When C11H6O4 [P-1] is calculated with r2SCAN+rVV10, the K/μ is 2.27, the longitudinal wave velocity is 3.82 km/s, the vt is 2.01 km/s, the average sound velocity is 2.25 km/s, the θD is 317 K and the κL,min is 0.97 W/(m K). When Ti3VGa2 [P-3m1] is calculated with r2SCAN (remark: metallic, and in good metals electrons carry most of the heat), the K/μ is 1.62, the longitudinal wave velocity is 6.20 km/s, the vt is 3.61 km/s, the average sound velocity is 4.00 km/s, the θD is 477 K and the κL,min is 1.2 W/(m K). When bismuth scandium oxide (BiScO3) [C2/c] is calculated with r2SCAN, the K/μ is 1.59, the longitudinal wave velocity is 4.97 km/s, the vt is 2.91 km/s, the average sound velocity is 3.23 km/s, the θD is 401 K and the κL,min is 1.0 W/(m K). When LaCoN3 [P-1] is calculated with r2SCAN, the K/μ is 1.96, the longitudinal wave velocity is 4.60 km/s, the vt is 2.53 km/s, the average sound velocity is 2.82 km/s, the θD is 352 K and the κL,min is 0.94 W/(m K). When Sc2Zr2Co2In5 [P2/m] is calculated with r2SCAN (remark: metallic, and in good metals electrons carry most of the heat), the K/μ is 1.76, the longitudinal wave velocity is 4.59 km/s, the vt is 2.61 km/s, the average sound velocity is 2.90 km/s, the θD is 317 K and the κL,min is 0.73 W/(m K). We ran r2SCAN on Sc6PtAs2Se3 [C2/m] (remark: metallic, and in good metals electrons carry most of the heat) and found that its K/μ is 1.82, its longitudinal wave velocity is 5.12 km/s, its vt is 2.88 km/s, its average sound velocity is 3.21 km/s, its θD is 349 K and its κL,min is 0.81 W/(m K). We ran r2SCAN on CuScSnS3 [P21/m] and found that its K/μ is 1.83, its longitudinal wave velocity is 4.37 km/s, its vt is 2.46 km/s, its average sound velocity is 2.73 km/s, its θD is 299 K and its κL,min is 0.70 W/(m K). When FeZnGe [Pmmm] is calculated with r2SCAN (remark: metallic, and in good metals electrons carry most of the heat), the K/μ is 1.70, the longitudinal wave velocity is 4.93 km/s, the vt is 2.83 km/s, the average sound velocity is 3.14 km/s, the θD is 375 K and the κL,min is 0.95 W/(m K). We ran r2SCAN on Co3CuGa4 [P4/mmm] (remark: metallic, and in good metals electrons carry most of the heat) and found that its K/μ is 2.30, its longitudinal wave velocity is 5.40 km/s, its vt is 2.83 km/s, its average sound velocity is 3.17 km/s, its θD is 412 K and its κL,min is 1.2 W/(m K). We ran r2SCAN on CaIr [P63/mmc] (remark: metallic, and in good metals electrons carry most of the heat) and found that its K/μ is 2.22, its longitudinal wave velocity is 4.13 km/s, its vt is 2.19 km/s, its average sound velocity is 2.45 km/s, its θD is 252 K and its κL,min is 0.57 W/(m K). When ordered CoAs0.5P0.5 [P21/m] is calculated with r2SCAN (remark: metallic, and in good metals electrons carry most of the heat), the K/μ is 1.80, the longitudinal wave velocity is 6.38 km/s, the vt is 3.60 km/s, the average sound velocity is 4.01 km/s, the θD is 517 K and the κL,min is 1.4 W/(m K). When Ti2NiPtSn2 [Pm] is calculated with r2SCAN, the K/μ is 2.11, the longitudinal wave velocity is 5.15 km/s, the vt is 2.78 km/s, the average sound velocity is 3.10 km/s, the θD is 349 K and the κL,min is 0.85 W/(m K).